{"formula": "CsSbF6", "sg": "P3m1", "xc": "a learned potential, harmonic, on a structure that the potential relaxed and DFT didn't", "ω_upper/ω_lower of the lowest phonon gap (MLIP, 1 if none)": 1.77, "zero-point energy from a machine-learned potential [meV atom⁻¹]": 50.8, "vibrational entropy at 298 K by a learned potential [J/(mol K)]": 268.8}
{"formula": "Y2In3N5", "sg": "Cmc21", "xc": "PET-MAD, harmonic (on a structure that the potential relaxed and DFT didn't)", "ω_upper/ω_lower of the lowest phonon gap (MLIP, 1 if none)": 1.5, "zero-point energy from a machine-learned potential [meV atom⁻¹]": 59.2, "vibrational entropy at 298 K by a learned potential [J/(mol K)]": 228, "constant-volume heat capacity C_V at 298 K (MLIP, harmonic approximation) [J/(mol K)]": 199}
{"formula": "TiB", "sg": "Cmcm", "experiment": "TiB (Pnma): standard entropy = 24.24 J/(mol K) (298 K)", "xc": "PET-MAD, harmonic, on a structure that the potential relaxed and DFT didn't", "ω_upper/ω_lower of the lowest phonon gap (MLIP, 1 if none)": 1.42, "zero-point energy from a machine-learned potential [meV atom⁻¹]": 75.3, "vibrational entropy at 298 K by a learned potential [J/(mol K)]": 29.2}
{"formula": "Ag3Sb", "sg": "Cmcm", "experiment": "Ag3Sb (phase not stated): standard entropy = 171.5 J/(mol K) (298 K), heat capacity = 101.7 J/(mol K) (298 K)", "xc": "PET-MAD, harmonic (on a structure that the potential relaxed and DFT didn't)", "ω_upper/ω_lower of the lowest phonon gap (MLIP, 1 if none)": 1, "zero-point energy from a machine-learned potential [meV atom⁻¹]": 17.1, "vibrational entropy at 298 K by a learned potential [J/(mol K)]": 189.6, "constant-volume heat capacity C_V at 298 K (MLIP, harmonic approximation) [J/(mol K)]": 98.0}
{"formula": "BFe3Mn", "sg": "Cmcm", "xc": "a learned potential, harmonic, on a structure that the potential relaxed and DFT didn't", "ω_upper/ω_lower of the lowest phonon gap (MLIP, 1 if none)": 1.26, "zero-point energy from a machine-learned potential [meV atom⁻¹]": 52.4, "vibrational entropy at 298 K by a learned potential [J/(mol K)]": 110.0}
{"formula": "SnTeTi", "sg": "P4/nmm", "xc": "a learned potential, harmonic, on a structure that the potential relaxed and DFT didn't", "ω_upper/ω_lower of the lowest phonon gap (MLIP, 1 if none)": 1.12, "zero-point energy from a machine-learned potential [meV atom⁻¹]": 27.0, "vibrational entropy at 298 K by a learned potential [J/(mol K)]": 109.2}
{"formula": "potassium tetraselenotungstate (K2WSe4)", "sg": "Pnma", "case": "element: K", "xc": "a learned potential, harmonic, on a structure that the potential relaxed and DFT didn't", "ω_upper/ω_lower of the lowest phonon gap (MLIP, 1 if none)": 1.1, "zero-point energy from a machine-learned potential [meV atom⁻¹]": 23.2, "vibrational entropy at 298 K by a learned potential [J/(mol K)]": 315.0, "K phonon band center (MLIP) [cm⁻¹]": 93, "MLIP-predicted per-axis RMS thermal displacement of K atoms at 298 K [Å]": 0.190}
{"formula": "RuRhSn", "sg": "Pnma", "case": "element: Sn", "xc": "a learned potential, harmonic, on a structure that the potential relaxed and DFT didn't", "ω_upper/ω_lower of the lowest phonon gap (MLIP, 1 if none)": 1, "zero-point energy from a machine-learned potential [meV atom⁻¹]": 29.0, "vibrational entropy at 298 K by a learned potential [J/(mol K)]": 103.5, "Sn phonon band center (MLIP) [cm⁻¹]": 159, "MLIP-predicted per-axis RMS thermal displacement of Sn atoms at 298 K [Å]": 0.069}